Y3Pd2 in R-3 was studied in r2SCAN meta-GGA, where its superconducting gap variation across the Fermi surface (r2SCAN, SOC-corrected where applicable) equals 20 %, its clean-limit London penetration depth (r2SCAN, with any spin-orbit correction) equals 137 nm, its intrinsic coherence length ξ_0 (r²SCAN, SOC-corrected where applicable) equals 66 nm, its λ × mean-squared phonon energy from r2SCAN (SOC correction included, if any) equals 77 meV² and its logarithmic average phonon frequency ω_log equals 7.6 meV.